ilmenite LiNbO₃, N_O, in the growth regime where the defect forms most readily
functional: r2SCAN with HSE06 band edges
remark: further charges may be stable
formation energy (charge +3, Fermi level at VBM): -4.37 eV
formation energy (charge +1, Fermi level at VBM): 1.01 eV
formation energy (charge 0, Fermi level at VBM): 2.97 eV
formation energy (charge -1, Fermi level at VBM): 5.12 eV